First-principles data

With DFT-r2SCAN, we obtain for hexagonal Nb2Zr [P6_3/mmc] a r2SCAN pairing gap variation over the Fermi surface, with spin-orbit correction if any of 46 %, an intrinsic London penetration depth from r²SCAN, with any correction for spin-orbit coupling of 76 nm, a r2SCAN superconducting coherence length in the clean limit, including any spin-orbit correction of 25 nm, a λep⟨(ħω)²⟩ in r²SCAN, including any correction for spin–orbit coupling of 212 meV² and an ωln of 13.1 meV.